Calculated properties

compound  symmetry  method  remark  result
rubidium copper zirconium sulfide (RbCuZrS3)  #63  DFT (r2SCAN)  -  conventional cell volume 545.5 Å³; number of formula units Z 4
molybdenum gallium oxide (MoGaO4)  #65  PET-OMat-S (machine-learned potential)  doubtful: it relaxed to a cell whose proportions differ from the given one's by over 8%  unit cell volume 131.6 Å³; number of formula units Z 2
Sc2RuIr intermetallic  #225  DFT-PBEsol  -  unit cell volume 255.9 Å³; number of formula units Z 4
UNi4Al intermetallic  #65  DFT (r2SCAN)  -  volume of the conventional unit cell (Z = 2) 165.5 Å³; volume per atom 13.79 Å³
Ba2ZrTiO6  P4/mmm  DFT-PBEsol  -  volume of the unit cell 136.2 Å³; number of formula units Z 1
VP  I41md  HSEsol  -  unit cell volume (Z = 4) 100.1 Å³; volume per atom 12.51 Å³
PuGa3  Pm-3m  DFT (LDA)  -  unit-cell volume (Z = 1) 71.28 Å³; volume per atom 17.82 Å³
Ta4OsFe3 intermetallic  #123  hybrid DFT (HSE06)  doubtful  cell volume 122.4 Å³; number of formula units Z 1
yttrium aluminum nitride (Y3AlN4)  #221  DFT-PBEsol  -  unit cell volume 105.6 Å³; number of formula units Z 1
ordered Na0.8Li0.2I  #71  PET-MAD-S 1.6 (machine-learned potential)  -  unit cell volume (20 atoms) 637.6 Å³; volume per atom 31.88 Å³
Fe3Al3Sn2 intermetallic  #2  DFT (r2SCAN)  -  volume of the conventional unit cell (Z = 2) 249.0 Å³
Ba3Mg2In9  Immm  DFT (r2SCAN)  -  unit cell volume (Z = 2) 818.4 Å³